{"compound": "CdSnO3", "space_group": "R3c", "method": "DFT-r2SCAN", "remark": "doubtful: two programs disagree under PBEsol", "lattice thermal conductivity in the c direction at 300 K [W/mK]": 7.200, "isotropic average of the lattice thermal conductivity tensor at 300 K in the absence of isotopic disorder [W/mK]": 7.529}